First-principles data

r²SCAN with HSE06 band edges predicts that a magnesium vacancy defect (v_Mg) in ordered Mg0.25Zn0.75Se in P-43m (remark: further charges may be stable) has an emission bandwidth at 300 K for electron capture by a center of charge -1 of 0.40 eV.
r²SCAN with HSE06 band edges gives a chlorine substitutional on oxygen (Cl_O) in P4ON6 in Pnnm an emission bandwidth at 300 K for electron capture by a center of charge 0 of 0.85 eV.
r²SCAN with HSE06 band edges predicts that P vacancy in Sr3(BO3)P in P63/mmc has an emission bandwidth at 300 K for electron capture by a center of charge +2 of 0.43 eV.
r²SCAN+rVV10 with HSE06 band edges predicts that a strontium vacancy defect (v_Sr) in Sr2ZnP2 in Cmc2_1 (Wyckoff position 4a (0, 0.03, 0)) has an emission bandwidth at 300 K for electron capture by a center of charge +2 of 0.28 eV.
HSE06 predicts that Al on Si's site in gamma-Ca2SiO4 in Pnma (remark: further charges may be stable) has an emission bandwidth at 300 K for electron capture by a center of charge 0 of 0.78 eV.
HSE06 predicts that iron in an interstitial position (Fe_i) in hexagonal GaN (remark: further charges may be stable) has an emission linewidth at 300 K for hole capture by the +1 charge state of 0.55 eV.
r²SCAN with HSE06 band edges predicts that a silicon antisite on the nitrogen site (Si_N) in Ca4SiN4 in P2_1/c (4e Wyckoff site, (x, y, z) = (0.4, 0.53, 0.6)) (remark: further charges may be stable) has an emission linewidth at 300 K for hole capture by the -1 charge state of 0.46 eV.
r²SCAN with HSE06 band edges gives a boron vacancy defect (v_B) in B4C in Cm (Wyckoff position 2a (0.69, 0, 0.81)) (remark: further charges may be stable) an emission bandwidth at 300 K for electron capture by a center of charge 0 of 0.43 eV.
r²SCAN+rVV10 with HSE06 band edges gives a rubidium antisite on the actinium site (Rb_Ac) in Rb3Ac2BiS6 in C2/m (remark: further charges may be stable) an emission bandwidth at 300 K for electron capture by a center of charge -1 of 0.46 eV.
r²SCAN with HSE06 band edges gives a thulium substitutional on magnesium (Tm_Mg) in Mg3V2O8 in R-3m an emission linewidth at 300 K for hole capture by the 0 charge state of 0.46 eV.
r²SCAN+rVV10 with HSE06 band edges predicts that a chromium substitutional on magnesium (Cr_Mg) in ordered MgSe0.75S0.25 in Pmn2_1 (Wyckoff position 2a (0, 0.15, 0)) has an emission bandwidth at 300 K for electron capture by a center of charge +1 of 0.40 eV.
r²SCAN with HSE06 band edges predicts that F on O's site in orthorhombic Ba2SiO4 in Pnma (site 4c at 0.19 0.25 0.43) has an emission linewidth at 300 K for hole capture by the -1 charge state of 0.76 eV.
r²SCAN with HSE06 band edges gives Al on Ti's site in normal spinel Mg2TiO4 in Fd-3m (remark: further charges may be stable) an emission bandwidth at 300 K for electron capture by a center of charge 0 of 0.74 eV.
r²SCAN with HSE06 band edges predicts that a gallium antisite on the silicon site (Ga_Si) in paracelsian-type SrGa2Si2O8 (4e Wyckoff site, (x, y, z) = (0.06, 0.08, 0.74)) (remark: further charges may be stable) has an emission bandwidth at 300 K for electron capture by a center of charge 0 of 0.73 eV.
r²SCAN+rVV10 with HSE06 band edges gives a carbon substitutional on antimony (C_Sb) in Ba2MgBiSb in Cmc2_1 an emission linewidth at 300 K for hole capture by the -1 charge state of 0.28 eV.
r²SCAN with HSE06 band edges gives a phosphorus antisite on the gallium site (P_Ga) in ordered Ga0.5Al0.5P in R3m an emission linewidth at 300 K for hole capture by the +1 charge state of 0.31 eV.